Simulation summary

Crystal & Symmetry & Theory & Conventional cell volume [Å³] & Number of atoms in the cell \\
\hline
cubic TmPdBi & F-43m & DFT-r2SCAN & 289.8 & 12 \\